Simulation summary

Cu4MgSc5 (space group P4/m, no. 83) was studied in r²SCAN, where its net magnetic moment μ equals 0.0 μ_B/atom.

Within GGA-PBEsol, AlMn2Ti (space group P4/mmm, no. 123) is found to have a net magnetic moment μ of 0.7 μ_B/atom.

Sn3ZnZr5 (space group Pnma, no. 62) was studied in r²SCAN, where its net magnetic moment μ equals 0.0 μ_B/atom.

ZnIn2GeN4 (space group Pc) was studied in HSE06+D3, where its net magnetic moment μ equals 0.0 μ_B/atom.

Within r2SCAN+rVV10, Eu2HI2F (space group P-4m2, no. 115) is found to have a net magnetic moment μ of 2.3 μ_B/atom.

Within r2SCAN+rVV10, BeCs2GeTe4 (space group Cc, no. 9) is found to have a net magnetic moment μ of 0.0 μ_B/atom.

stoiberite (V2Cu5O10) was studied in r2SCAN+U+rVV10, where its net magnetic moment μ equals 0.0 μ_B/atom.

Within r2SCAN+rVV10, NbS2 (space group P-6m2, no. 187) is found to have a net magnetic moment μ of 0.0 μ_B/atom.

HoCoSi2 (space group Cmcm) was studied in r²SCAN (remark: 4f moments left out), where its net magnetic moment μ equals 0.0 μ_B/atom.

Within SCAN+rVV10, BiFeCu (space group P4/nmm, no. 129) is found to have a net magnetic moment μ of 0.9 μ_B/atom.

IrCo2 (space group C2/m, no. 12) was studied in r²SCAN, where its net magnetic moment μ equals 1.5 μ_B/atom.

CuCaF5 (space group C2/c, no. 15) was studied in r²SCAN, where its net magnetic moment μ equals 0.0 μ_B/atom.

Within BEEF-vdW, CeRu2Si2 (space group I4/mmm) is found to have a net magnetic moment μ of 0.0 μ_B/atom.

Ba2Mn3O8 (space group C2/m) was studied in r2SCAN+U, where its net magnetic moment μ equals 0.0 μ_B/atom.

FeGe2 (space group I4/mcm) was studied in r2SCAN0 (remark: in its own antiferromagnetic order), where its net magnetic moment μ equals 0.0 μ_B/atom.

FeCaOS (space group P21, no. 4) was studied in HSE, where its net magnetic moment μ equals 0.0 μ_B/atom.

GaZr2 (space group I4/mcm, no. 140) was studied in revPBE+D3, where its net magnetic moment μ equals 0.0 μ_B/atom.

AgSb2Te4 (space group R-3m, no. 166) was studied in r2SCAN+rVV10, where its net magnetic moment μ equals 0.0 μ_B/atom.

Within r2SCAN+rVV10, Bi2FeLa6 (space group P-62m, no. 189) is found to have a net magnetic moment μ of 0.0 μ_B/atom.

SnO5S (space group Pnma, no. 62) was studied in HSE, where its net magnetic moment μ equals 0.0 μ_B/atom.

Hf2Se3 (space group Cc) was studied in r²SCAN, where its net magnetic moment μ equals 0.0 μ_B/atom.

Within r²SCAN, Ca5In2Ge (space group I4/mcm) is found to have a net magnetic moment μ of 0.0 μ_B/atom.

Pd2Rh (space group I4/mmm, no. 139) was studied in r²SCAN (remark: the magnetic order is undecided), where its net magnetic moment μ equals 0.3 μ_B/atom.

MnAgK2Br6 (space group C2/m, no. 12) (spins antiparallel between neighbouring (110) planes) was studied in HSE, where its net magnetic moment μ equals 0.0 μ_B/atom.